Calculated properties

## Pa2Os2In [P4/mbm, #127]
DFT (r2SCAN) results
Pa-6d N(E_F) per eV per Pa atom: 0.51
Pa-5f N(E_F) per eV per Pa atom: 0.86
Os-5d N(E_F) per eV per Os atom: 0.35
In-5s N(E_F) per eV per In atom: 0.056
In-5p N(E_F) per eV per In atom: 0.38

## SrF2(111)/Ba2SnO4(001) interface
r2SCAN+rVV10 results
interfacial work of separation: 0.38 J m-2
closest atomic contact across the interface: 2.71 angstrom
interface dipole Δ: 0.52 eV

## Rb6SeBr2Cl2 [C2/m, #12]
hybrid DFT (HSE06) results
theoretical bandgap energy: 2.5 eV

## Rb3Tl3MgBr8 [R-3m, #166]
r2SCAN+rVV10 results
formation energy from the elements: -1.5 eV atom⁻¹

## Al2Se5 [C2/m, #12], -3% uniaxial strain along [010]
rVV10 results
E_strain: 6.190 meV atom⁻¹
uniaxial stress σ (positive in tension): -2.614 GPa

## Rb2PdCl3Br [Amm2, #38]
DFT (LDA) results
remark: doubtful
effective mass of electrons: 0.92 m_e

## YPtSi3 [P2/m]
DFT (r2SCAN) results
mass per unit volume: 6.82 g/cc

## Rb2Se2 [P-62m, #189], Rb vacancy, site 3g at 0.65 0 0.5, in the growth that favours it most
r2SCAN+rVV10 with HSE06 band edges results
remark: further charges may be stable
charge-state 0 formation energy (E_F at the VB maximum): 0.81 eV
charge-state -1 formation energy (E_F at the VB maximum): 2.00 eV

## In2BiS4 [Imma], +4.5% uniaxial strain along [010]
DFT-PBEsol results
theoretical bandgap energy: 0.0 eV

## Ti6Y2N [P-3m1, #164]
hybrid DFT (HSE06) results
formation energy from the elements: -0.3 eV atom⁻¹

## Ga4AlN3P2 [C2, #5]
r2SCAN+D3(BJ) results
theoretical widest band gap in the vicinity of the Fermi level: 1.892 eV
theoretical gap between the highest occupied and lowest unoccupied levels: 1.892 eV

## KInGe2Cl8 [P-1, #2]
r2SCAN+rVV10 results
formation energy from the elements: -1.3 eV atom⁻¹

## Nb2In [I4/mmm]
DFT (r2SCAN) results
average volume per atom: 19 Å³ per atom

## carborundum [R3m, #160], start: r²SCAN
G₀W₀@r2SCAN results
lowest direct E_g^QP (G0W0 from r2SCAN): 4.55 eV
ΔE_g (direct minus fundamental, G0W0 from r²SCAN): 1.31 eV
experiment: SiC (cubic, F-43m): smallest direct gap 6.0 eV (300 K)

## MgZrRhIr [F-43m, #216]
DFT (r2SCAN) results
optical dielectric constant (real part, 633 nm): -3.5
absorptive part ε_2 of the complex permittivity for 633 nm light: 14

## Mn5PdPt6 [Immm, #71]
DFT (r2SCAN) results
plasma frequency ω_p: 3.09 eV
RMS Fermi velocity: 3.72 ×10⁵ m/s
product of electrical resistivity ρ and carrier mean free path λ: 21.1 ×10⁻¹⁶ Ω m²
minimum plasma frequency: 2.59 eV
maximum Drude plasma frequency: 3.79 eV
resistivity × MFP along the best axis: 14.5 ×10⁻¹⁶ Ω m²

## La2Ir3Al9 [C2/c, #15]
DFT (r2SCAN) results
electric field gradient (EFG) V_zz at lanthanum nuclei: -1.59 ×10²¹ V/m²
EFG asymmetry parameter η at the La site: 0.67
modulus of the lanthanum nuclear quadrupole coupling e²Qq/h: 7.90 MHz
highest pure quadrupole resonance frequency of lanthanum: 1.61 MHz

## stannite Cu2CoGeSe4
DFT (r2SCAN) results
maximum local moment m_max: 2.27 μB
J_s: 0.00 T
energy by which FM order is favored over the best competing order: -37 meV per magnetic atom

## P63/mmc CrSb(0001) on Fm-3m ZrO2(111)
r2SCAN+rVV10 results
remark: this method failed a lab check: work of separation
interfacial work of separation: 1.23 J m-2

## K2Pb2O3 [I2_13, #199]
DFT (r2SCAN) results
largest linear electro-optic coefficient: 0.61 pm/V
maximum electro-optic figure of merit n³r: 6.22 pm/V
maximum electro-optic figure of merit n³r/ε (ε along the field): 0.64 pm/V
refractive index: 2.163

## Ba3Te2O9 [P6_3/mmc, #194]
DFT (r2SCAN) results
electron Fröhlich coupling constant: 2.88
polaron binding energy E_pol (electron): 124 meV
m*_pol (electron): 0.87 m_e
hole Fröhlich parameter α_h: 6.16
effective LO phonon energy ħω_LO: 41 meV

## RbAuS [Cmcm, #63]
r2SCAN+rVV10 results
rms vibrational amplitude of rubidium along a single axis at T = 298 K: 0.168 angstrom
rms vibrational amplitude of gold along a single axis at T = 298 K: 0.150 angstrom
rms vibrational amplitude of sulfur along a single axis at T = 298 K: 0.164 angstrom

## MgMnGa2 [P4/mmm]
DFT (r2SCAN) results
plasma frequency ω_p: 5.52 eV
RMS Fermi velocity: 8.46 ×10⁵ m/s
product of electrical resistivity ρ and carrier mean free path λ: 14.5 ×10⁻¹⁶ Ω m²
minimum plasma frequency: 5.42 eV
maximum Drude plasma frequency: 5.73 eV
resistivity × MFP along the best axis: 13.9 ×10⁻¹⁶ Ω m²

## Sr2Rh5As4 [Fmmm, #69]
DFT (r2SCAN) results
g(E_F): 0.48 per eV per atom